DFT results

compound  space group  case  theory  remark  result
LaY7O12  C2/c, no. 15  v_O center, crystallographic site 8f, atomic coordinates (0.13, 0.36, 0.03)  DD-RSH-CAM  -  (−1/−2) charge transition level above the VBM 6.46 eV; (−1/−2) charge transition level below the CBM 0.46 eV
Sr2HfO4  I4_1/acd, no. 142  v_O center, Wyckoff position 16d at (0, 0.25, 0.29)  DD-RSH-CAM  further charges may be stable; The perfect crystal gains by a distortion that a defect or a carrier set off in another calculation, so it is probably unstable at 0 K, and these numbers are for the undistorted form  (+2/+1) charge transition level above the VBM 4.22 eV; (+2/+1) charge transition level below the CBM 2.65 eV; (+1/0) charge transition level above the VBM 5.08 eV; donor ionization energy (+1/0) 1.79 eV